We ran PET-OMat-S (machine-learned potential) on Mg2Si in Fm-3m and found that its unit cell volume (12 atoms) is 258.0 Å³ and its volume per atom is 21.50 Å³. We ran r2SCAN on Li<sub>2</sub>PtS<sub>3</sub> in C2/m, #12 and found that its unit cell volume (Z = 4) is 396.2 Å³.